Calculated properties

CoTeSe (P213) | r2SCAN | states at the Fermi level per eV per atom of its element (Co 3d): 0.32 | states at the Fermi level per eV per atom of its element (Te 5s): 0.010 | states at the Fermi level per eV per atom of its element (Te 5p): 0.37 | states at the Fermi level per eV per atom of its element (Se 4p): 0.18
PaO2 (Fm-3m) | r2SCAN | states at the Fermi level per eV per atom of its element (Pa 6d): 0.20 | states at the Fermi level per eV per atom of its element (Pa 5f): 1.66 | states at the Fermi level per eV per atom of its element (O 2p): 0.036